tetragonal CoSiGe (space group P4/nmm, No. 129) was studied in vdW-DF3-opt2, where its conventional cell volume equals 82.76 Å³ and its number of formula units Z equals 2.